Calculated properties

HSE predicts that Mn4PAs3 in Pm, #6 (+3.6% [001] uniaxial strain, lateral dimensions fixed) has a total magnetic moment per atom of 1.55 μ_B/atom. r²SCAN+rVV10 predicts that AgBi2SbO6 in Pm has a total magnetic moment per atom of 0.00 μ_B/atom. r²SCAN gives CaYCu4Be3Al3 in C2, #5 a total magnetic moment per atom of 0.00 μ_B/atom. r²SCAN predicts that Cu18Au6InTe in Amm2 has a total magnetic moment per atom of 0.00 μ_B/atom. SCAN+rVV10 predicts that the hafnium zirconium vanadium selenide HfZrVSe6 in R3, #146 has a total magnetic moment per atom of 0.13 μ_B/atom. DFT-LDA gives the Ru-Fe-Al compound Ru2FeAl in Fm-3m, #225 (UUDD spin arrangement) a total magnetic moment per atom of 0.00 μ_B/atom. r²SCAN predicts that Y2MgZn in P4/mmm has a total magnetic moment per atom of 0.07 μ_B/atom. mBEEF gives the Co-Pt compound CoPt8 in I4/mmm, #139 (under 15 GPa) a total magnetic moment per atom of 0.37 μ_B/atom. rev-vdW-DF2+U predicts that the cesium cobalt oxide CsCoO2 in P4/nmm, #129 (remark: not the ground state; doubtful: it relaxed to a cell whose proportions differ from the given one's by over 8%) has a total magnetic moment per atom of 1.00 μ_B/atom. r²SCAN predicts that Gd3Lu5O12 in P1 has a total magnetic moment per atom of 0.35 μ_B/atom. r²SCAN+rVV10 gives the europium aluminum selenide EuAl2Se4 in Cccm, #66 a total magnetic moment per atom of 1.00 μ_B/atom. HSE06+D3 gives Cu5Ge2Se7 in C2, #5 a total magnetic moment per atom of 0.00 μ_B/atom.